At the r2SCAN's bands fitted to HSE06's (with spin-orbit coupling) level, Ba2AuP (Cmcm, no. 63) shows a band gap used in the calculation (HSE06 with spin-orbit coupling) of 0.60 eV.

At the DFT-r2SCAN level, VO2(R) (AFM ↑↓↑↓) (remark: doubtful) shows a maximum atom-resolved spin moment of 0.779 Bohr magnetons and a total energy difference ΔE relative to the FM-initialised state of 138.2 meV per V atom.

At the DFT-r2SCAN level, kesterite Ag2ZnSiSe4 (T = 300 K) shows a lattice thermal conductivity along the a axis of 0.61 W m⁻¹ K⁻¹, a phonon thermal conductivity along b of 0.61 W m⁻¹ K⁻¹ and a κ_ph ∥ c of 0.46 W m⁻¹ K⁻¹.

According to r2SCAN+rVV10, Rb3Pm3PaS8 (R-3m, no. 166) has an average Bader volume of Rb of 28.4 Å3, an average Bader volume of Pm of 18.7 Å3, an average Bader volume of Pa of 20.2 Å3 and an average Bader volume of S of 34.5 Å3.

At the DFT-r2SCAN level, BaHg2Tl2 (P4_2/mnm, no. 136) shows an electronic density of states N(E_F) with SO coupling of 0.44 per eV per atom.

At the r2SCAN+D3(BJ) level, BaCu2GeS3Se (P1, no. 1) shows an E_form of -0.93 eV/atom.

At the r2SCAN+U and HSE06 level, szmikite (MnSO4·H2O) shows a static dielectric constant ε_0 of 7.1.

At the r2SCAN+rVV10 and r2SCAN level, CsTmS2 (R-3m, no. 166) shows a mean polar LO phonon energy of 33 meV.

At the PET-OMat-S (machine-learned potential) level, ScHfMn4 (P4/mmm, no. 123) (remark: without LO-TO splitting) shows a top zone-centre optical mode of 275 cm-1.

At the DFT-r2SCAN level, La3CuNi2O9 (P-3c1, no. 165) (wavelength: 633, thickness: 10) shows a mean absorption cross section per unit volume of a small sphere in water at wavelengths from 400 to 700 nm of 26.1 μm² per μm³, a mean absorption cross section per unit volume of a small sphere in water at wavelengths from 700 to 1350 nm of 10.2 μm² per μm³ and a mean imaginary relative permittivity ε″ due to interband transitions in the 800–2500 nm range of 5.4.

At the DFT-HSE06 level, K4EuGe2Se6 (C2, no. 5) shows a calculated E_g (direct) of 2.09 eV.

According to DFT-HSE06, the point defect Zr(Si) in non-crystalline O0.4545Si0.3636N0.1818 (remark: this method missed its lab check in oxides; a learned potential made the glass; HSE06 spreads holes too much in silica; often inside a band) has a site-to-site standard deviation of the vertical transition level (0 → -1) relative to the valence band maximum of 0.60 eV.